DFT results

Formula & Symmetry & Functional & Result \\
\hline
La3Ag & Imm2 & r²SCAN & EFG tensor eigenvalue V$_{zz}$ for Ag 5.71 ×10²¹ V/m²; EFG asymmetry (Ag) 0.56 \\
tetragonal La$_{5}$AgAu$_{4}$ & P4/mmm, tetragonal & r²SCAN & EFG tensor eigenvalue V$_{zz}$ for Ag 1.23 ×10²¹ V/m²; EFG asymmetry (Ag) 0.00 \\
tetragonal WCrCo$_{2}$ & P4/mmm, tetragonal & r²SCAN & EFG tensor eigenvalue V$_{zz}$ for W -2.72 ×10²¹ V/m²; EFG asymmetry (W) 0.00; EFG tensor eigenvalue V$_{zz}$ for Cr 0.64 ×10²¹ V/m²; EFG asymmetry (Cr) 0.00; size of the Cr NMR quadrupolar coupling C$_{Q}$ 2.30 MHz; highest-frequency Cr NQR line 1.15 MHz \\
hexagonal WMo$_{3}$Se$_{2}$S$_{6}$ & P$\bar{6}$m2, hexagonal & r2SCAN+rVV10 & EFG tensor eigenvalue V$_{zz}$ for W -13.7 ×10²¹ V/m²; EFG asymmetry (W) 0.00; EFG tensor eigenvalue V$_{zz}$ for Se -6.77 ×10²¹ V/m²; EFG asymmetry (Se) 0.00 \\
orthorhombic MgCoGa & Pmmm, orthorhombic & r²SCAN & EFG tensor eigenvalue V$_{zz}$ for Mg 3.12 ×10²¹ V/m²; EFG asymmetry (Mg) 0.75; size of the Mg NMR quadrupolar coupling C$_{Q}$ 15.0 MHz; highest-frequency Mg NQR line 4.14 MHz; EFG tensor eigenvalue V$_{zz}$ for Co 2.17 ×10²¹ V/m²; EFG asymmetry (Co) 0.09 \\
rhombohedral NaCa$_{3}$SbO$_{6}$ & R$\bar{3}$c, rhombohedral & r²SCAN & EFG tensor eigenvalue V$_{zz}$ for Na -0.94 ×10²¹ V/m²; EFG asymmetry (Na) 0.00; size of the Na NMR quadrupolar coupling C$_{Q}$ 2.36 MHz; highest-frequency Na NQR line 1.18 MHz; EFG tensor eigenvalue V$_{zz}$ for Ca 2.27 ×10²¹ V/m²; EFG asymmetry (Ca) 0.89 \\
rhombohedral KPF$_{6}$ (potassium hexafluorophosphate) & R$\bar{3}$, rhombohedral & r²SCAN & EFG tensor eigenvalue V$_{zz}$ for K 0.134 ×10²¹ V/m²; EFG asymmetry (K) 0.00; size of the K NMR quadrupolar coupling C$_{Q}$ 0.196 MHz; highest-frequency K NQR line 0.098 MHz; EFG tensor eigenvalue V$_{zz}$ for P -0.059 ×10²¹ V/m²; EFG asymmetry (P) 0.00 \\
tetragonal MgTi$_{2}$Pt$_{2}$ & P4/mbm, tetragonal & r²SCAN & EFG tensor eigenvalue V$_{zz}$ for Mg 1.36 ×10²¹ V/m²; EFG asymmetry (Mg) 0.00; size of the Mg NMR quadrupolar coupling C$_{Q}$ 6.53 MHz; highest-frequency Mg NQR line 1.96 MHz; EFG tensor eigenvalue V$_{zz}$ for Ti -3.41 ×10²¹ V/m²; EFG asymmetry (Ti) 0.97 \\
orthorhombic ErCoC$_{2}$ & Amm2, orthorhombic & r²SCAN & EFG tensor eigenvalue V$_{zz}$ for Co 8.40 ×10²¹ V/m²; EFG asymmetry (Co) 0.22; size of the Co NMR quadrupolar coupling C$_{Q}$ 85.3 MHz; highest-frequency Co NQR line 18.2 MHz; EFG tensor eigenvalue V$_{zz}$ for C -2.68 ×10²¹ V/m²; EFG asymmetry (C) 0.93 \\
cubic Fr$_{2}$NaCeBr$_{6}$ & Fm$\bar{3}$m, cubic & r2SCAN+U & EFG tensor eigenvalue V$_{zz}$ for Fr 0.00 ×10²¹ V/m²; EFG tensor eigenvalue V$_{zz}$ for Na 0.00 ×10²¹ V/m²; EFG tensor eigenvalue V$_{zz}$ for Ce 0.00 ×10²¹ V/m²; EFG tensor eigenvalue V$_{zz}$ for Br 5.96 ×10²¹ V/m²; EFG asymmetry (Br) 0.00; size of the Br NMR quadrupolar coupling C$_{Q}$ 44.5 MHz \\
triclinic Cr$_{2}$TcAsO$_{6}$ & P1, triclinic & r2SCAN+U & EFG tensor eigenvalue V$_{zz}$ for Tc 4.14 ×10²¹ V/m²; EFG asymmetry (Tc) 0.51; size of the Tc NMR quadrupolar coupling C$_{Q}$ 12.9 MHz; highest-frequency Tc NQR line 2.10 MHz; EFG tensor eigenvalue V$_{zz}$ for As -17.1 ×10²¹ V/m²; EFG asymmetry (As) 0.19 \\
orthorhombic La$_{4}$ZnGaN & Cmcm, orthorhombic & r²SCAN & EFG tensor eigenvalue V$_{zz}$ for Zn 6.84 ×10²¹ V/m²; EFG asymmetry (Zn) 0.02; size of the Zn NMR quadrupolar coupling C$_{Q}$ 20.2 MHz; highest-frequency Zn NQR line 6.05 MHz; EFG tensor eigenvalue V$_{zz}$ for Ga 4.02 ×10²¹ V/m²; EFG asymmetry (Ga) 0.04 \\
orthorhombic CaAu$_{2}$SiTe$_{4}$ & I222, orthorhombic & r2SCAN+rVV10 & EFG tensor eigenvalue V$_{zz}$ for Te 39.4 ×10²¹ V/m²; EFG asymmetry (Te) 1 \\
CaY2AgAu2Al3 & Amm2 & r²SCAN & EFG tensor eigenvalue V$_{zz}$ for Ag -6.46 ×10²¹ V/m²; EFG asymmetry (Ag) 0.33 \\
Ba4GeAt4 & C2/m & r2SCAN+rVV10 & EFG tensor eigenvalue V$_{zz}$ for Ge 1.64 ×10²¹ V/m²; EFG asymmetry (Ge) 0.07; size of the Ge NMR quadrupolar coupling C$_{Q}$ 7.77 MHz; highest-frequency Ge NQR line 1.29 MHz \\
Na2PaSnTe4 & P2/m & r2SCAN+rVV10 & EFG tensor eigenvalue V$_{zz}$ for Sn 2.63 ×10²¹ V/m²; EFG asymmetry (Sn) 0.04 \\
trigonal KThCu$_{2}$P$_{2}$ & P$\bar{3}$m1, trigonal & r²SCAN & EFG tensor eigenvalue V$_{zz}$ for P -1.82 ×10²¹ V/m²; EFG asymmetry (P) 0.00 \\
Cs4RbK3H8 & R-3m & r2SCAN+rVV10 & EFG tensor eigenvalue V$_{zz}$ for Rb 2.97 ×10²¹ V/m²; EFG asymmetry (Rb) 0.00; size of the Rb NMR quadrupolar coupling C$_{Q}$ 9.60 MHz; highest-frequency Rb NQR line 4.80 MHz; EFG tensor eigenvalue V$_{zz}$ for K 0.90 ×10²¹ V/m²; EFG asymmetry (K) 0.40 \\
hexagonal TiCuGa & P$\bar{6}$m2, hexagonal & r²SCAN & EFG tensor eigenvalue V$_{zz}$ for Ti -6.01 ×10²¹ V/m²; EFG asymmetry (Ti) 0.06; size of the Ti NMR quadrupolar coupling C$_{Q}$ 35.9 MHz; highest-frequency Ti NQR line 7.69 MHz; EFG tensor eigenvalue V$_{zz}$ for Cu 2.36 ×10²¹ V/m²; EFG asymmetry (Cu) 0.02 \\
tetragonal FeRh$_{8}$ & I4/mmm, tetragonal & r²SCAN & EFG tensor eigenvalue V$_{zz}$ for Fe 0.16 ×10²¹ V/m²; EFG asymmetry (Fe) 0.00 \\
tetragonal CePaO$_{4}$ & I4$_{1}$/amd, tetragonal & r²SCAN & EFG tensor eigenvalue V$_{zz}$ for O 1.14 ×10²¹ V/m²; EFG asymmetry (O) 0.45; size of the O NMR quadrupolar coupling C$_{Q}$ 0.704 MHz; highest-frequency O NQR line 0.204 MHz \\
AgPtF5 & C2/c & r²SCAN & EFG tensor eigenvalue V$_{zz}$ for Ag -2.76 ×10²¹ V/m²; EFG asymmetry (Ag) 0.60 \\
orthorhombic RbC$_{6}$O$_{2}$Br$_{4}$ & P2$_{1}$2$_{1}$2$_{1}$, orthorhombic & r²SCAN & EFG tensor eigenvalue V$_{zz}$ for Rb 6.00 ×10²¹ V/m²; EFG asymmetry (Rb) 0.44; size of the Rb NMR quadrupolar coupling C$_{Q}$ 19.4 MHz; highest-frequency Rb NQR line 10.0 MHz \\
cubic La$_{4}$Pd$_{12}$Ga & Im$\bar{3}$m, cubic & r²SCAN & EFG tensor eigenvalue V$_{zz}$ for La -3.27 ×10²¹ V/m²; EFG asymmetry (La) 0.00; size of the La NMR quadrupolar coupling C$_{Q}$ 16.3 MHz; highest-frequency La NQR line 3.49 MHz; EFG tensor eigenvalue V$_{zz}$ for Ga 0.00 ×10²¹ V/m² \\